Formula & Symmetry & Case & Functional & Result \\
\hline
Cu2S3SeSnZn & No. 1 & conduction-band electrons & HSE06 + SOC & Seebeck coefficient at 900 K (doping 1e+18 per cm³) -430 μV/K; Seebeck coefficient at 900 K (doping 1e+19 per cm³) -244 μV/K; Seebeck coefficient at 900 K (doping 1e+20 per cm³) -126 μV/K \\
BaF5Mn & No. 19 & for T = 300 K & r²SCAN+U & frequency below which heat is carried (50%) 43 cm-1; frequency below which heat is carried (90%) 136 cm-1 \\